{"compound": "In2Sn2O5", "space_group": "P21/c", "method": "PET-MAD, harmonic, on a structure that the potential relaxed and DFT didn't", "upper-to-lower edge frequency ratio of the lowest phonon band gap (machine-learning potential, 1 if no gap)": 1, "ZPE (MLIP) [meV per atom]": 53.5, "vibrational contribution to the entropy at T = 298 K (ML potential) [J/(mol K)]": 222.3}
{"compound": "HoB6", "space_group": "Pm-3m", "system": "element: Ho", "method": "a learned potential, harmonic, on a structure that the potential relaxed and DFT didn't", "upper-to-lower edge frequency ratio of the lowest phonon band gap (machine-learning potential, 1 if no gap)": 1.86, "ZPE (MLIP) [meV per atom]": 113.3, "vibrational contribution to the entropy at T = 298 K (ML potential) [J/(mol K)]": 100.1, "average vibrational frequency of Ho from a machine-learning potential [cm-1]": 57, "MLIP-predicted per-axis RMS thermal displacement of Ho atoms at 298 K [angstrom]": 0.119}
{"compound": "orthorhombic Zr₃BN₅", "space_group": "Pnma, #62", "method": "PET-MAD, harmonic, on a structure that the potential relaxed and DFT didn't", "upper-to-lower edge frequency ratio of the lowest phonon band gap (machine-learning potential, 1 if no gap)": 1.3, "ZPE (MLIP) [meV per atom]": 82.5, "vibrational contribution to the entropy at T = 298 K (ML potential) [J/(mol K)]": 151.2}
{"compound": "rhombohedral Ti₃ON", "space_group": "R3c, #161", "method": "a learned potential, harmonic, on a structure that the potential relaxed and DFT didn't", "upper-to-lower edge frequency ratio of the lowest phonon band gap (machine-learning potential, 1 if no gap)": 1.19, "ZPE (MLIP) [meV per atom]": 68.7, "vibrational contribution to the entropy at T = 298 K (ML potential) [J/(mol K)]": 81.5}
{"compound": "tetragonal BaWF₈", "space_group": "P4/nmm, #129", "method": "PET-MAD, harmonic, on a structure that the potential relaxed and DFT didn't", "upper-to-lower edge frequency ratio of the lowest phonon band gap (machine-learning potential, 1 if no gap)": 1.46, "ZPE (MLIP) [meV per atom]": 56.3, "vibrational contribution to the entropy at T = 298 K (ML potential) [J/(mol K)]": 252}
{"compound": "BaSrY2S5", "space_group": "Cmcm", "method": "PET-MAD, harmonic, on a structure that the potential relaxed and DFT didn't", "upper-to-lower edge frequency ratio of the lowest phonon band gap (machine-learning potential, 1 if no gap)": 1, "ZPE (MLIP) [meV per atom]": 32.1, "vibrational contribution to the entropy at T = 298 K (ML potential) [J/(mol K)]": 297.9}
{"compound": "orthorhombic BiIr₂O₇", "space_group": "Imma, #74", "method": "PET-OMat, harmonic, on a structure that the potential relaxed and DFT didn't", "upper-to-lower edge frequency ratio of the lowest phonon band gap (machine-learning potential, 1 if no gap)": 1.26, "ZPE (MLIP) [meV per atom]": 63.9, "vibrational contribution to the entropy at T = 298 K (ML potential) [J/(mol K)]": 216}
{"compound": "monoclinic La₃Au₅Si₂", "space_group": "Cm, #8", "method": "PET-MAD, harmonic, on a structure that the potential relaxed and DFT didn't", "upper-to-lower edge frequency ratio of the lowest phonon band gap (machine-learning potential, 1 if no gap)": 1.44, "ZPE (MLIP) [meV per atom]": 21.2, "vibrational contribution to the entropy at T = 298 K (ML potential) [J/(mol K)]": 451}
{"compound": "orthorhombic Rb₂PbO₃", "space_group": "Cmc2₁, #36", "method": "a learned potential, harmonic, on a structure that the potential relaxed and DFT didn't", "upper-to-lower edge frequency ratio of the lowest phonon band gap (machine-learning potential, 1 if no gap)": 1.1, "ZPE (MLIP) [meV per atom]": 41.2, "vibrational contribution to the entropy at T = 298 K (ML potential) [J/(mol K)]": 198.6}
{"compound": "orthorhombic Sr₃Fe₂O₅", "space_group": "Immm, #71", "method": "a learned potential, harmonic, on a structure that the potential relaxed and DFT didn't", "upper-to-lower edge frequency ratio of the lowest phonon band gap (machine-learning potential, 1 if no gap)": 1, "ZPE (MLIP) [meV per atom]": 49.5, "vibrational contribution to the entropy at T = 298 K (ML potential) [J/(mol K)]": 241}
{"compound": "Cu2RuO5", "space_group": "P2/m", "method": "PET-OMat, harmonic, on a structure that the potential relaxed and DFT didn't", "upper-to-lower edge frequency ratio of the lowest phonon band gap (machine-learning potential, 1 if no gap)": 1, "ZPE (MLIP) [meV per atom]": 62.5, "vibrational contribution to the entropy at T = 298 K (ML potential) [J/(mol K)]": 158.4}
{"compound": "tetragonal FeP₃N₆", "space_group": "P4₃2₁2, #96", "method": "PET-OMat, harmonic, on a structure that the potential relaxed and DFT didn't", "upper-to-lower edge frequency ratio of the lowest phonon band gap (machine-learning potential, 1 if no gap)": 1.07, "ZPE (MLIP) [meV per atom]": 105.4, "vibrational contribution to the entropy at T = 298 K (ML potential) [J/(mol K)]": 113}
{"compound": "orthorhombic Zr₂AlSi", "space_group": "Amm2, #38", "system": "element: Zr", "method": "a learned potential, harmonic, on a structure that the potential relaxed and DFT didn't", "upper-to-lower edge frequency ratio of the lowest phonon band gap (machine-learning potential, 1 if no gap)": 1.37, "ZPE (MLIP) [meV per atom]": 44.7, "vibrational contribution to the entropy at T = 298 K (ML potential) [J/(mol K)]": 100.8, "average vibrational frequency of Zr from a machine-learning potential [cm-1]": 168, "MLIP-predicted per-axis RMS thermal displacement of Zr atoms at 298 K [angstrom]": 0.064}
{"compound": "Ta3Bi5", "space_group": "Pmma", "method": "PET-MAD, harmonic, on a structure that the potential relaxed and DFT didn't", "upper-to-lower edge frequency ratio of the lowest phonon band gap (machine-learning potential, 1 if no gap)": 1, "ZPE (MLIP) [meV per atom]": 15.8, "vibrational contribution to the entropy at T = 298 K (ML potential) [J/(mol K)]": 403.2}
{"compound": "Mn2Ni3Si3", "space_group": "P21/m", "method": "PET-OMat, harmonic, on a structure that the potential relaxed and DFT didn't", "upper-to-lower edge frequency ratio of the lowest phonon band gap (machine-learning potential, 1 if no gap)": 1, "ZPE (MLIP) [meV per atom]": 45.6, "vibrational contribution to the entropy at T = 298 K (ML potential) [J/(mol K)]": 196.0}
{"compound": "orthorhombic bismuth metasilicate (Bi2SiO5)", "space_group": "Cmc2₁, #36", "method": "a learned potential, harmonic, on a structure that the potential relaxed and DFT didn't", "upper-to-lower edge frequency ratio of the lowest phonon band gap (machine-learning potential, 1 if no gap)": 1.26, "ZPE (MLIP) [meV per atom]": 69.3, "vibrational contribution to the entropy at T = 298 K (ML potential) [J/(mol K)]": 182.4}
{"compound": "orthorhombic Ga₂RuO₆", "space_group": "Pbcn, #60", "method": "PET-OMat, harmonic, on a structure that the potential relaxed and DFT didn't", "upper-to-lower edge frequency ratio of the lowest phonon band gap (machine-learning potential, 1 if no gap)": 1, "ZPE (MLIP) [meV per atom]": 67.2, "vibrational contribution to the entropy at T = 298 K (ML potential) [J/(mol K)]": 160.2}
{"compound": "monoclinic Si₂OS₃", "space_group": "C2, #5", "method": "a learned potential, harmonic, on a structure that the potential relaxed and DFT didn't", "upper-to-lower edge frequency ratio of the lowest phonon band gap (machine-learning potential, 1 if no gap)": 1.05, "ZPE (MLIP) [meV per atom]": 69.6, "vibrational contribution to the entropy at T = 298 K (ML potential) [J/(mol K)]": 120.0}
{"compound": "monoclinic Ni₇BeGe₄", "space_group": "Pm, #6", "system": "element: Be", "method": "a learned potential, harmonic, on a structure that the potential relaxed and DFT didn't", "upper-to-lower edge frequency ratio of the lowest phonon band gap (machine-learning potential, 1 if no gap)": 1.06, "ZPE (MLIP) [meV per atom]": 35.0, "vibrational contribution to the entropy at T = 298 K (ML potential) [J/(mol K)]": 372, "average vibrational frequency of Be from a machine-learning potential [cm-1]": 308, "MLIP-predicted per-axis RMS thermal displacement of Be atoms at 298 K [angstrom]": 0.116}
{"compound": "monoclinic Sc₅HfN₅", "space_group": "C2/m, #12", "system": "element: N", "method": "a learned potential, harmonic, on a structure that the potential relaxed and DFT didn't", "upper-to-lower edge frequency ratio of the lowest phonon band gap (machine-learning potential, 1 if no gap)": 1.05, "ZPE (MLIP) [meV per atom]": 68.0, "vibrational contribution to the entropy at T = 298 K (ML potential) [J/(mol K)]": 179, "average vibrational frequency of N from a machine-learning potential [cm-1]": 490, "MLIP-predicted per-axis RMS thermal displacement of N atoms at 298 K [angstrom]": 0.061}
{"compound": "orthorhombic LiNi₄Si", "space_group": "Cmmm, #65", "system": "element: Ni", "method": "a learned potential, harmonic, on a structure that the potential relaxed and DFT didn't", "upper-to-lower edge frequency ratio of the lowest phonon band gap (machine-learning potential, 1 if no gap)": 1.25, "ZPE (MLIP) [meV per atom]": 49.0, "vibrational contribution to the entropy at T = 298 K (ML potential) [J/(mol K)]": 144.6, "average vibrational frequency of Ni from a machine-learning potential [cm-1]": 190, "MLIP-predicted per-axis RMS thermal displacement of Ni atoms at 298 K [angstrom]": 0.073}
{"compound": "triclinic metaboric acid (HBO2)", "space_group": "P1, #1", "method": "a learned potential, harmonic, on a structure that the potential relaxed and DFT didn't", "upper-to-lower edge frequency ratio of the lowest phonon band gap (machine-learning potential, 1 if no gap)": 1.01, "ZPE (MLIP) [meV per atom]": 177.0, "vibrational contribution to the entropy at T = 298 K (ML potential) [J/(mol K)]": 30.4, "experiment": "HBO2 (phase not stated): standard entropy 38 J/(mol K) (298 K)"}
{"compound": "monoclinic Zr₂GeO₆", "space_group": "C2/c, #15", "method": "PET-MAD, harmonic, on a structure that the potential relaxed and DFT didn't", "upper-to-lower edge frequency ratio of the lowest phonon band gap (machine-learning potential, 1 if no gap)": 1, "ZPE (MLIP) [meV per atom]": 73.9, "vibrational contribution to the entropy at T = 298 K (ML potential) [J/(mol K)]": 150.3}
{"compound": "Mo4Te3", "space_group": "P21/m", "method": "PET-MAD, harmonic, on a structure that the potential relaxed and DFT didn't", "upper-to-lower edge frequency ratio of the lowest phonon band gap (machine-learning potential, 1 if no gap)": 1, "ZPE (MLIP) [meV per atom]": 23.7, "vibrational contribution to the entropy at T = 298 K (ML potential) [J/(mol K)]": 284.9}